PET-OMAD-S (machine-learned potential) predicts that CuVN2 in R-3m, No. 166 (remark: doubtful: the cell is unstable against strain in DFT) has a stiffness matrix element C11 of 386.1 GPa, a stiffness matrix element C12 of 160.9 GPa, a stiffness matrix element C13 of 176.1 GPa, a stiffness matrix element C33 of 274.0 GPa and a stiffness matrix element C44 of -89.77 GPa.